HfTiMn3SiH3 (R3m)
functional: DFT-PBEsol
formation enthalpy: -0.45 eV per atom

ordered ZrHfSi0.25Ge0.75 (I4mm), with the lattice vectors of Zr4Ti4SiGe3
functional: DFT-PBEsol
lowest ω_opt(Γ) (< 0 if imaginary): 64.55 cm-1

AgGaTe2 (I-42d), H at an interstitial site, at the chemical potential limit most favorable to the defect
functional: r2SCAN+rVV10 with HSE06 band edges
formation energy (charge +1, Fermi level at VBM): 1.28 eV
formation energy (charge -1, Fermi level at VBM): 2.57 eV

Li4GaSbO6 (C2)
functional: DFT-r2SCAN
per-atom electron population of the occupied Ga(4s) states: 0.5
gallium 4s band centre (filled states only, valence band top at zero): -5.11 eV
per-atom electron population of the occupied Ga(4p) states: 0.8
gallium 4p band centre (filled states only, valence band top at zero): -3.19 eV
per-atom electron population of the occupied Sb(5s) states: 0.7
antimony 5s band centre (filled states only, valence band top at zero): -7.18 eV

LiBa2GaS4 (P21/m)
functional: r2SCAN+rVV10
magnetic moment per atom: 0.00 μB/atom

BaCu2V2O8 (I-42d)
functional: DFT-r2SCAN
ω_max: 921 cm-1
arithmetic mean of the phonon frequencies: 365 cm-1
Debye temperature from the mean lattice vibrational frequency: 700 K
largest phonon DOS gap: 188 cm-1
zero-point vibrational energy (ZPVE): 67.9 meV atom⁻¹
constant-volume specific heat (Cv, 298 K): 0.496 kJ/(kg K)

Cs2TeCl4Br2 (I4/mmm)
functional: DFT (LDA)
electron band mass: 0.54 m₀

C15H13N3O5SZn (P-1)
functional: r2SCAN+rVV10
absolute value of eQV_zz/h at the sulfur nucleus: 5.29 MHz
highest S NQR frequency: 3.00 MHz

CoRh5Ir2 (I4/mmm)
functional: r2SCAN+SOC
orbital contribution to the Co magnetic moment with spins oriented along the a axis: 0.069 Bohr magnetons
orbital contribution to the Ir magnetic moment with spins oriented along the a axis: 0.001 Bohr magnetons

SiSe2 (I4/mcm), Si on Se's site
functional: r2SCAN+rVV10 with HSE06 band edges
remark: further charges may be stable
charge-state transition level (0/1−) referenced to the VBM: 1.58 eV
charge-state transition level (0/1−) under the CBM: 0.92 eV

Ni2PdSi2 (C2/m)
functional: DFT-r2SCAN
unscreened Drude ħω_p: 3.60 eV
minimum Drude plasma frequency over polarization directions: 2.96 eV
lowest plasmon energy ħω_pl: 20.09 eV
total solar absorptance of an opaque surface: 45 %
visible light transmittance of a 10 nm film: 25 %
spectral width of the hyperbolic regime: 0.00 eV

PtSiS (Pbca)
functional: DFT-HSE06
calculated band gap: 1.80 eV

Ag2CeN2 (P-3m1), (0001)-plane biaxial strain: -2.4%
functional: DFT-PBEsol
DOS within ~0.2 eV of EF: 0.284 states/eV per atom
strain energy: 10.02 meV atom⁻¹
average in-plane stress (σxx + σyy)/2 (tensile > 0): -4.237 GPa

Sr3Al2N4 (Pnna)
functional: DFT-r2SCAN
Sr RMS displacement per axis at 298 K: 0.090 Å
Al RMS displacement per axis at 298 K: 0.069 Å
N RMS displacement per axis at 298 K: 0.087 Å

ordered In0.75Al0.25Sb0.5As0.5 (C2)
functional: DFT-HSE06
shortest As–neighbor distance in the first coordination shell: 2.483 Å
longest As–X distance (X = first-shell neighbor): 2.667 Å

ZrTaCr (Imma)
functional: DFT-r2SCAN
ε2 at 3 eV excluding the intraband (Drude) term: 16
ε2 at 5 eV excluding the intraband (Drude) term: 11